First-principles data

Formula & Symmetry & System & Functional & Seebeck coefficient S at T = 300 K and doping concentration 1e+18 cm⁻³ [uV/K] & Seebeck coefficient S at T = 300 K and doping concentration 1e+19 cm⁻³ [uV/K] & Seebeck coefficient S at T = 300 K and doping concentration 1e+20 cm⁻³ [uV/K] & Seebeck coefficient S at T = 300 K and doping concentration 1e+21 cm⁻³ [uV/K] \\
\hline
KPrTe$_{2}$ & R-3m & electrons & r²SCAN with spin–orbit coupling & -525 & -329 & -149 & -43 \\